First-principles data

compound & theory & remark & valence offset (film less substrate) [eV] & conduction offset (film less substrate) [eV] \\
\hline
hexagonal CdS(10-10)/tetragonal SnF4(001) stack & r²SCAN+rVV10 with HSE06 band edges & - & 5.00 & 1.65 \\
rhombohedral RbLuO2(10-14)/orthorhombic Ta3N5(001) stack & r²SCAN+rVV10 with HSE06 band edges & - & -1.98 & 0.954 \\
P-4m2 AlInP2(100) [zincblende (110)] on P-4m2 Ga2AsP(112) [zincblende (110)], fit 4 & r²SCAN+rVV10 with HSE06 band edges & not checked against measurements & -0.46 & -0.04 \\
tetragonal ZrO2(001)/cubic MgAl2O4(100) stack & r²SCAN+rVV10 with HSE06 band edges & - & 0.916 & -0.661 \\
trigonal CaZn2As2(10-11)/hexagonal SrP(10-10) stack & r²SCAN+rVV10 with HSE06 band edges & - & 0.0520 & 0.130 \\
orthorhombic Te2SO7(010)/tetragonal BaTiO3(100) stack & r²SCAN+rVV10 with HSE06 band edges & - & -2.64 & -1.10 \\
hexagonal CuAlO2(10-10)/tetragonal BaHfN2(001) stack & r²SCAN+rVV10 with HSE06 band edges & - & -2.26 & -0.898 \\
hexagonal CdS(10-10)/rhombohedral CaGa2As2(11-20) stack & r²SCAN+rVV10 with HSE06 band edges & - & -2.61 & -0.82 \\
P-3m1 HfSe2(0001) on P-3m1 HfS2(0001) & r²SCAN+rVV10 with HSE06 band edges & - & 1.14 & 0.290 \\
SnSe(010) [Cmcm]/C-type Dy2O3(110) stack & r²SCAN+rVV10 with HSE06 band edges & 4f levels left out & 3.13 & -1.87 \\
Pnma GeS(100) on P-3m1 ZrS2(0001) & r²SCAN+rVV10 with HSE06 band edges & - & 1.32 & 1.33 \\
P2/c MgWO4(010) on P63/mmc BaNiO3(11-20) & r²SCAN+rVV10 with HSE06 band edges & - & -0.168 & 1.45 \\